{"compound": "CoCu3In4", "space_group": "P4/mmm", "method": "r2SCAN meta-GGA", "remark": "another spin order may be lower", "magnetic moment [μB per formula unit]": 0.91}
{"compound": "L12 LuAl3", "method": "r2SCAN meta-GGA", "magnetic moment [μB per formula unit]": 0.00}